Calculated properties

Crystal  Space group  Case  Functional  Calculated E_gap [eV]
NbSi  Pnma  -  LDA  0.0
NaICl6  R-3  -  HSE06  3.4
V2Zn2BaO8  P-3  -  HSE06  5.3
Sn3S2Se4  Cm  +0.5% biaxial strain in the (001) plane  HSE06+D3(BJ)  1.5
niobium(II) sulfide  P-6m2  -  HSEsol  0.0
Rh4Y3Si4  Immm  -  r²SCAN  0.0
TeCl3  Cm  at 2 GPa  LDA+SOC  2.5
Ni3Ir3Ge2Si  P-62m  -  HSE06  0.0